Calculated properties

SG4 run on In6P3AsSb2 (space group P3m1), -1.5% uniaxial strain along [1-100] finished: cell volume per atom = 28.5 Å^3/atom
rev-vdW-DF2 run on MnFeSe₂ (space group P4̄m2), ε = +3% along [001], all other strain components zero finished: magnetization M = 0.78 μB per atom